DFT results

Compound; Space group; Method; Remark; Result
ordered Sn0.5Ge0.5; P63mc; PET-OMAD-S (machine-learned potential); -; unit cell volume (4 atoms) 114.0 Å³
RuSi2; Fm-3m; r2SCAN; -; "unit-cell volume (Z = 4) 178.9 Å³; volume per atom 14.91 Å³"
RbLi2CuSe2; I4/mmm; r2SCAN+rVV10; -; cell volume V (12 atoms) 290.3 Å³
Ca2PdSi; Amm2; r2SCAN; -; conventional cell volume (8 atoms) 198.2 Å³
Fe7Co; Pmmm; PBE; doubtful; "unit cell volume 86.20 Å³; number of atoms in the cell 8"
Zn2Sn; Imm2; r2SCAN; -; unit cell volume (12 atoms) 233.8 Å³
Ho(SeO3)Cl; Pnma; r2SCAN; -; "unit cell volume 439.0 Å³; number of formula units Z 4; volume per atom 18.29 Å³"
YNiCoO4; Pnma; r2SCAN+U; -; "unit cell volume 281.1 Å³; number of formula units Z 4"
HfVW2N2; Amm2; MACE-MPA-0 (machine-learned potential); -; "unit cell volume 152.2 Å³; number of formula units Z 2"
ordered Zr0.5Ti0.5Pd3; P63/mmc; HSE06; -; unit cell volume (16 atoms) 244.8 Å³
ordered Zn0.5Cd0.25Hg0.25S; P-42m; r2SCAN; -; "cell volume V 179.5 Å³; number of atoms in the cell 8"
TaNbCN; P63mc; LDA; -; volume of the conventional unit cell (8 atoms) 86.45 Å³
Sc4P3Se; Pm-3m; HSE06; -; "unit cell volume (Z = 1) 151.4 Å³; volume per atom 18.93 Å³"
WSeTe; P-6m2; rev-vdW-DF2; -; "conventional cell volume (Z = 2) 137.5 Å³; volume per atom 22.92 Å³"
ferroelectric NaNO2; -; MS2; -; "cell volume V 104.6 Å³; number of atoms in the cell 8"
Ag2GeTe3; Cmc21; HSE06; -; "conventional cell volume 758.1 Å³; number of formula units Z 4"